At the LDA level, R-Nb2O5 (C2/m) shows a cell volume of 195.6 Å³, a number of atoms in the cell of 14 and a volume per atom of 13.97 Å³.
According to PBEsol, TiWRu2 (Cmcm) has a cell volume of 230.1 Å³, a number of atoms in the cell of 16 and a volume per atom of 14.38 Å³.